amorphous Al95Sr5 oxide | r²SCAN+rVV10 (remark: a learned potential made the glass) | dens.: 3.32 g/cm3
Cs₃SbSe₄ (space group Pnma) | r²SCAN+rVV10 | average QTAIM atomic volume of Cs: 39.7 Å^3 | average QTAIM atomic volume of Sb: 22.1 Å^3 | average QTAIM atomic volume of Se: 43.0 Å^3